Computed values

Q: What does r²SCAN give for Ba7In2P [C2/c]?
A: The volume of the unit cell is 1778 Å³ and the number of formula units Z is 4.

Q: What does r²SCAN give for MgRh2Sn [Fm-3m]?
A: The unit cell volume (16 atoms) is 248.2 Å³.

Task: estimate the HSE12s result for TiNiAg [I4mm].
Answer: unit cell volume 86.71 Å³, number of atoms in the cell 6 and volume per atom 14.45 Å³

Q: What does r²SCAN give for BaCu2GeS4 [I-42m]?
A: The unit cell volume (16 atoms) is 343.0 Å³.

Task: estimate the PW91 result for AuGaTe2 [R3m].
Answer: cell volume (hexagonal axes) 380.9 Å³ and number of atoms in the cell 12

Task: estimate the MACE-MPA-0 (machine-learned potential) result for Ta8VMo3 [I4mm].
Answer: unit cell volume (Z = 2) 413.3 Å³

Q: What does r²SCAN give for Hf2ZrMoN4 [Pmmm]?
A: The volume of the conventional unit cell is 90.88 Å³ and the number of atoms in the cell is 8.

Q: What does HSE give for SrMnCoP2 [I-4m2]?
A: The unit cell volume (10 atoms) is 161.8 Å³.

Task: estimate the GGA-PBEsol result for rock-salt SnAs.
Answer: conventional cell volume (8 atoms) 186.8 Å³

Task: estimate the r2SCAN+D4 result for Si3C2S2 [P4_2/nmc].
Answer: volume of the conventional unit cell 202.7 Å³ and number of atoms in the cell 14

Q: What does HSE give for MgScPdNi [F-43m]?
A: The volume of the unit cell is 255.7 Å³ and the number of atoms in the cell is 16.

Task: estimate the GGA-PBEsol result for Mn3Pt4Ni [Cmmm].
Answer: volume of the unit cell (Z = 2) 217.4 Å³